Calculated properties

Calculations on uranium cobalt silicide (UCoSi2) (space group Cmcm, no. 63) with DFT-r2SCAN yield a total magnetic moment of 0.00 μB/formula unit.